First-principles data

Mg$_{3}$NiGa$_{3}$ (space group P$\bar{6}$2m, #189) by r2SCAN meta-GGA -> formation energy from the elements -0.10 eV/atom